| crystal | space group | system | theory | result | expt. |
|---|---|---|---|---|---|
| BaCu4As2 | R-3m, No. 166 | - | r2SCAN | maximum zone-center phonon frequency without the nonanalytic correction 201 cm-1; min. optical phonon freq. 49 cm-1; ν(Ba) for oscillation in unison with its own images 84 cm-1 | - |
| LiNi2F5 | P-1, No. 2 | - | PBE | maximum local magnetic moment 1.63 Bohr magnetons; magnetization 0.27 T; magnetic energy difference ΔE = E_other − E_FM (lowest-energy other order) -36 meV per magnetic atom | - |
| Sc3SnN | Pm-3m, No. 221 | - | r2SCAN | E_form -1.29 eV/atom | - |
| CaHfS3 | Pnma | - | r2SCAN | crystal density 4.78 g cm⁻³; formation energy ΔE_cp relative to the most competing phases 30 meV atom⁻¹; cohesive energy of the solid 5.50 eV/atom | - |
| Tl3SbS3 | R3m, No. 160 | nonmagnetic calculation | r2SCAN+rVV10 | E_form -0.43 eV/atom | - |
| CaBe2Si2 | I4/mmm, No. 139 | nonmagnetic calculation | PBE | E_form -0.23 eV/atom | - |
| KSbTe2 | C2/c, No. 15 | - | r2SCAN+rVV10 | E_form -0.59 eV/atom | - |
| fluorite-type PtAl2 | Fm-3m | - | r2SCAN | frequency of the lowest Γ-point optical mode (negative values denote imaginary frequencies) 237.7 cm-1; electron-phonon coupling strength λ 0.432; electronic mean free path at T = 300 K 13.22 nm | - |
| CoNiSi2 | P21 | (100) surface, 8.9 Å film | MACE-MPA-0 (machine-learned potential) | surface energy γ 1.99 J m-2 | - |
| Mn2WSi | Fm-3m, No. 225 | - | r2SCAN | cell volume per atom 11.9 A^3/atom | - |
| IrBe2 | I4/mmm, No. 139 | - | PBEsol | cell volume per atom 9.9 A^3/atom | - |
| thallium tetrafluoroaluminate (TlAlF4) | P4/mmm, No. 123 | - | r2SCAN | crystal density 6.08 g cm⁻³; formation energy ΔE_cp relative to the most competing phases 7 meV atom⁻¹; cohesive energy of the solid 4.79 eV/atom | density 6.09 g/cm³ (tetragonal) |